Simulation summary

When trigonal SnGeSi₄ (No. 156) is calculated with r2SCAN, the unit cell volume is 273.3 Å³, the number of formula units Z is 2 and the volume per atom is 22.78 Å³.
When hexagonal carborundum (No. 194) is calculated with r2SCAN, the unit-cell volume (Z = 16) is 336.0 Å³.
When tetragonal Ir₄Fe₅ (No. 139) is calculated with r2SCAN, the unit cell volume (18 atoms) is 237.6 Å³ and the volume per atom is 13.20 Å³.
We ran r2SCAN+U+rVV10 on triclinic SrCuO₄ (No. 2) and found that its cell volume is 155.5 Å³, its number of formula units Z is 2 and its volume per atom is 12.96 Å³.
When orthorhombic In₂RhY (No. 63) is calculated with r2SCAN, the unit cell volume (16 atoms) is 347.0 Å³.
We ran vdW-DF-cx on tetragonal CuTi₄ (No. 87) and found that its conventional cell volume is 156.2 Å³, its number of formula units Z is 2 and its volume per atom is 15.62 Å³.
When tetragonal CdMg₃O₄ (No. 129) is calculated with r2SCAN, the unit cell volume is 168.3 Å³, the number of formula units Z is 2 and the volume per atom is 10.52 Å³.
When monoclinic VSi₄C₄Sn (No. 8) is calculated with SevenNet-0 (machine-learned potential), the cell volume V is 242.8 Å³ and the number of atoms in the cell is 20.
We ran r2SCAN+D3(BJ) on monoclinic TiSrP₂O₈ (No. 12) and found that its conventional cell volume (Z = 2) is 305.6 Å³.
When monoclinic VSr₂As₂O₉ (No. 9) is calculated with PBE+U, the unit-cell volume is 762.2 Å³ and the number of atoms in the cell is 56.
When NbTiZnIn (P4mm) is calculated with r2SCAN, the unit cell volume is 69.30 Å³ and the number of formula units Z is 1.
When hexagonal Zn₃Ir₂Th (No. 191) is calculated with r2SCAN, the volume of the conventional unit cell is 103.7 Å³, the number of atoms in the cell is 6 and the volume per atom is 17.28 Å³.
When tetragonal Cu₂TlSe₂ (No. 139) is calculated with r2SCAN, the conventional cell volume (Z = 2) is 212.8 Å³.
We ran EAM (force field) on hexagonal PdCo₃ (No. 187) and found that its unit cell volume is 48.85 Å³ and its number of atoms in the cell is 4.
When hexagonal PbMgLi₂ (No. 194) is calculated with PBEsol, the unit cell volume (Z = 2) is 181.1 Å³.
We ran r2SCAN on trigonal ScCsS₂ (No. 152) and found that its unit cell volume is 419.9 Å³ and its number of atoms in the cell is 12.
When La3Pd2Si2N3 (I4/mmm) is calculated with PET-OMAD-S (machine-learned potential), the conventional cell volume is 340.4 Å³ and the number of atoms in the cell is 20.
When Al5P4Sb (I-4) is calculated with PBEsol, the unit cell volume (20 atoms) is 439.0 Å³.
When MoWO6 (P4mm) is calculated with PBEsol, the volume of the unit cell is 111.5 Å³ and the number of formula units Z is 1.
When monoclinic VBaAs₂O₈ (No. 12) is calculated with PBEsol, the volume of the unit cell (24 atoms) is 342.9 Å³.
We ran SevenNet-0 (machine-learned potential) on orthorhombic lithium beryllium silicate (No. 20) and found that its cell volume V is 298.7 Å³ and its number of formula units Z is 4.
We ran MACE-MPA-0 (machine-learned potential) on orthorhombic Pb₂SbNbO₆ (No. 25) and found that its cell volume (Z = 1) is 182.1 Å³.
We ran r2SCAN on rhombohedral Al₂In₂PSb₃ (No. 160) and found that its cell volume (hexagonal axes) is 1432 Å³ and its number of formula units Z is 6.
We ran PBE on tetragonal silicon ditelluride (No. 122) and found that its unit cell volume is 422.1 Å³ and its number of formula units Z is 4.
We ran r2SCAN on Sc5GaN6 (C2/m) and found that its unit-cell volume is 267.9 Å³, its number of atoms in the cell is 24 and its volume per atom is 11.16 Å³.
We ran PET-OMAD-S (machine-learned potential) on monoclinic SnCu₄GeS₆ (No. 8) and found that its unit cell volume is 448.9 Å³, its number of formula units Z is 2 and its volume per atom is 18.70 Å³.
We ran r2SCAN on monoclinic NaKRbH₃ (No. 11) and found that its cell volume is 250.8 Å³ and its number of formula units Z is 2.
We ran r2SCAN+U on MgNiSiO4 (P4122) and found that its conventional cell volume is 261.5 Å³ and its number of atoms in the cell is 28.
We ran PET-OMAD-S (machine-learned potential) on monoclinic W₃NbCN₃ (No. 8) and found that its cell volume is 195.2 Å³ and its number of atoms in the cell is 16.
We ran r2SCAN on orthorhombic AuCuPd₈ (No. 65) and found that its unit cell volume (20 atoms) is 297.4 Å³ and its volume per atom is 14.87 Å³.
We ran r2SCAN on Eu2Cu4As5 (I4/mmm) and found that its cell volume V is 413.6 Å³ and its number of atoms in the cell is 22.
We ran rVV10 on PtSi (P63mc) and found that its cell volume V (Z = 2) is 81.25 Å³.